Calculated properties

formula & space group & system & theory & cell volume per atom [Å^3/atom] \\
\hline
TiCuB & No. 63 & -2.25% (001) biaxial strain & N12 & 10 \\